Q: What does CHGNet 0.3.0 (machine-learned potential) give for HfZrO₄ (space group I4₁md, tetragonal)?
A: The unit cell volume is 312.4 Å³ and the number of atoms in the cell is 24.

Task: estimate the SOGGA result for Ni₈Sn (space group I4/mmm, tetragonal).
Answer: unit cell volume 201.0 Å³ and number of atoms in the cell 18

Task: estimate the MACE-MPA-0 (machine-learned potential) result for Cu₂InAl₃ (space group Fmm2, orthorhombic).
Answer: unit cell volume (24 atoms) 387.9 Å³

Task: estimate the GGA-PBEsol result for CaMg2La (space group Immm).
Answer: unit cell volume (Z = 2) 240.8 Å³ and volume per atom 30.10 Å³

Task: estimate the r2SCAN meta-GGA result for Mg₃La₃PdAu₂ (space group P-62m, hexagonal).
Answer: unit cell volume 225.3 Å³ and number of formula units Z 1

Task: estimate the r2SCAN meta-GGA result for K₂Y₃BO₄N₂ (space group R-3m, rhombohedral).
Answer: unit cell volume (hexagonal axes, 36 atoms) 554.0 Å³

Task: estimate the BEEF-vdW result for Na₂ZnGe₂S₆ (space group Cc, monoclinic).
Answer: unit cell volume 1072 Å³ and number of formula units Z 4

Q: What does r2SCAN meta-GGA give for BaSrYTaO₆ (space group I-4, tetragonal)?
A: The unit cell volume (20 atoms) is 292.7 Å³.

Task: estimate the SevenNet-l3i5 (machine-learned potential) result for Li₂Ce (space group Fd-3m, cubic).
Answer: unit cell volume 574.0 Å³, number of formula units Z 8 and volume per atom 23.92 Å³

Q: What does HSE06 hybrid DFT give for ZrAuGe₂ (space group P4/mmm, tetragonal)?
A: The unit cell volume is 71.08 Å³ and the number of atoms in the cell is 4.

Task: estimate the r2SCAN meta-GGA result for Sc₂AsTe (space group R3m, rhombohedral).
Answer: unit cell volume (hexagonal axes, 12 atoms) 276.0 Å³

Task: estimate the SevenNet-l3i5+D3(BJ) (machine-learned potential) result for ScSbO₄ (space group I-4, tetragonal).
Answer: unit cell volume (12 atoms) 313.2 Å³